| crystal | symmetry | functional | field gradient Vzz (Ca) [×10²¹ V/m²] | field gradient's asymmetry (Ca) | quadrupole coupling size (Ca) [MHz] | highest NQR line (Ca) [MHz] | field gradient Vzz (Ni) [×10²¹ V/m²] | field gradient's asymmetry (Ni) |
|---|---|---|---|---|---|---|---|---|
| CaNi2CuGa4 | R-3m | r2SCAN | 0.38 | 0.00 | 0.376 | 0.081 | 0.89 | 0.00 |